Crystal & Space group & Method & Remark & Result & measured \\
\hline
Cu3SeF2 & Immm, No. 71 & DFT (PBEsol) & - & frequency of the lowest Γ-point optical mode (negative values denote imaginary frequencies) -76.55 cm^-1 & - \\
CuAu-ordered GaAlAs2 & P-4m2 & HSEsol & - & theoretical minimum direct band gap 1.93 eV; theoretical band gap including spin-orbit coupling 1.72 eV; volumetric mass density 4.56 g/cc; energy relative to competing phases 4 meV per atom & - \\
In4GeSe4 & Pa-3, No. 205 & HSE06+D3 & - & mean atomic volume 26.5 Å³/atom & - \\
Ca2WN3 & P-1 & r2SCAN meta-GGA & - & effective mass of electrons at an angle of 20° to [1−1−1] 0.70 mₑ; electron effective mass along a direction 22° from [100] 0.99 mₑ; effective mass of electrons at an angle of 20° to [11−1] 1.1 mₑ & - \\
TaNbO5 & Cc, No. 9 & r2SCAN meta-GGA & signs depend on the cell's orientation & electro-optical coefficient r11 -17.4 pm/V; electro-optical coefficient r33 9.38 pm/V; electro-optical coefficient r42 8.33 pm/V; electro-optical coefficient r62 -8.14 pm/V; electro-optical coefficient r23 4.69 pm/V; electro-optical coefficient r51 3.61 pm/V & - \\
Mg3Zr2TiPd6 & Immm, No. 71 & BEEF-vdW & - & density of states N(E) averaged over approximately EF ± 0.4 eV 0.778 states/eV per atom & - \\
Re3Se4Cl & P-1 & HSE06 hybrid DFT & - & theoretical energy gap 1.71 eV & band gap = 1.58 eV (electronic gap, exfoliated multilayer flakes) \\
MnCu4In & F-43m & HSE06 hybrid DFT & - & mean atomic volume 14.4 Å³/atom & - \\
NaNb4O5Cl & P4/mmm, No. 123 & r2SCAN meta-GGA & - & enthalpy of formation -2.29 eV/atom & - \\
Sr2In3Ge & Pmm2, No. 25 & r2SCAN meta-GGA & - & ρλ figure of merit along the worst transport axis 37.1 ×10⁻¹⁶ Ω m² & - \\
Bi2In3O8 & C2/m & HSE06 hybrid DFT & - & maximum absolute site-projected moment within O spheres 0.14 Bohr magnetons & - \\
Na2TlAgF6 & R3, No. 146 & HSE06 hybrid DFT & - & theoretical minimum direct band gap 2.72 eV; theoretical band gap including spin-orbit coupling 2.62 eV; theoretical direct gap Eg,dir with spin-orbit coupling included 2.62 eV & - \\